Computed values

Formula, Functional, Conduction-band edge of SbI₃ above that of PtSeTe [eV]
vertical SbI₃/PtSeTe heterostructure of monolayers, r²SCAN+rVV10 with HSE06 band edges, -0.302